With r2SCAN, we obtain for Ru₂NiZrB (P4/mmm, No. 123) a states at the Fermi level of 0.25 per eV per atom.
With r2SCAN, we obtain for Cr₂MgRaO₈ (P-3m1, No. 164) a formation energy of -2.41 eV per atom.